Computed values

compound  symmetry  theory  result
HfZr2Ru4Ge2Si2  Immm  HSE06  cell volume V 346.7 Å³; number of atoms in the cell 22
TiTa2AgZnSn2Ge  Pbcm  r2SCAN  cell volume V (Z = 4) 597.8 Å³
Co2HfPt2  I4/mmm  PET-OMat-S (machine-learned potential)  cell volume V (Z = 2) 157.5 Å³
Ti2GaGe  P21/m  r2SCAN  cell volume V 129.0 Å³; number of atoms in the cell 8
Sc2Te3  Fddd  r2SCAN  cell volume V (80 atoms) 2435 Å³; volume per atom 30.44 Å³
KMn2F6  Fd-3m  PBE  cell volume V 1193 Å³; number of formula units Z 8
BAlAsBi  P3m1  PBE+D4  cell volume V (Z = 1) 87.45 Å³
Nb4GaC2P  P-6m2  PBEsol  cell volume V (8 atoms) 110.1 Å³; volume per atom 13.77 Å³
Ti4Se5S3  Pm  HSE06+D3(BJ)  cell volume V 236.9 Å³; number of formula units Z 1
CdZnHf2N4  R3m  r²SCAN+rVV10  cell volume V (hexagonal axes) 320.9 Å³; number of atoms in the cell 24; volume per atom 13.37 Å³
Ca3Cd7(OH)10Cl10  P3m1  HSE06+D3  cell volume V 592.8 Å³; number of atoms in the cell 40
ZrO2  Pnma  PBEsol  cell volume V 251.6 Å³; number of formula units Z 4; volume per atom 20.97 Å³